DFT results

We ran PBE on Y2CI2 in P-3m1 and found that its total magnetization is 0.00 μB per formula unit. We ran r²SCAN+rVV10 on Cs4Sn5 in I4 and found that its magnetic moment is 0.00 μB/formula unit. When sanmartinite (ZnWO4) is calculated with HSE06+D3, the magnetic moment per formula unit is 0.00 μB. We ran PBEsol on VCrFe2 in F-43m (remark: another spin order may be lower) and found that its total magnetic moment per formula unit is 2.95 μB. We ran r²SCAN on K2Mo9N12 in P-31m and found that its magnetic moment is 0.00 μB/formula unit. We ran LDA on L12 NdPt3 (remark: other calculations of this phase find no net moment) and found that its total magnetic moment per formula unit is 2.63 μB. When ZrVCoSi2 in I-4m2 is calculated with r²SCAN+rVV10 (remark: another spin order may be lower), the magnetic moment is 2.60 μB per formula unit. When CoTiN in P4/nmm is calculated with r²SCAN (remark: the magnetic order is undecided), the total spin moment is 1.75 μB/formula unit. When Fe5Co3Ni2 in C2/m is calculated with SCAN+rVV10 (remark: another spin order may be lower), the magnetic moment is 21.83 μB per formula unit. When SrCaSi in Pnma is calculated with r²SCAN, the magnetic moment is 0.00 μB/formula unit. When Ni4Co8PdPt3 in P3m1 is calculated with PBEsol (remark: another spin order may be lower), the total magnetic moment per formula unit is 17.40 μB. We ran PBEsol on Mg2ZnCoF8 in P-1 (remark: another spin order may be lower) and found that its total spin moment is 3.0 μB per formula unit. We ran PBEsol on TiCoGe in P-62m and found that its magnetic moment per formula unit is 0.13 μB. We ran PBEsol on cubic LaFeO3 in Pm-3m (remark: another spin order may be lower) and found that its magnetic moment per formula unit is 3.26 μB. We ran PBE on CsCl in P63/mmc and found that its net magnetic moment is 0.00 μB/formula unit. When Ba2FeTeO6 in C2/m is calculated with r²SCAN+U, the net moment per formula unit is 0.00 μB. When PdNi2Zn in P4/mmm is calculated with AM05 (remark: another spin order may be lower), the total spin moment is 1.10 μB per formula unit. We ran r²SCAN on RbPd3O6 in C2/m and found that its total magnetic moment per formula unit is 0.00 μB. We ran r²SCAN+rVV10 on Au2ReCl6 in I4/m and found that its total magnetic moment is 0.00 μB/formula unit. We ran r²SCAN on Ti3Ir2CuGa2Al in Amm2 and found that its magnetic moment is 0.00 μB per formula unit. When Li2CuAlO4 in P2/m is calculated with r²SCAN, the magnetic moment per formula unit is 0.00 μB. We ran r²SCAN+U on CoCrZrO5 in P-1 and found that its magnetic moment is 1.00 μB per formula unit. We ran r²SCAN on Ho3GaS6 in Cmc21 (remark: 4f moments left out) and found that its net magnetic moment is 0.00 μB/formula unit. We ran HSE06 on RbFeMo2O8 in P-3m1 (remark: in its own antiferromagnetic order) and found that its total magnetic moment is 0.00 μB/formula unit.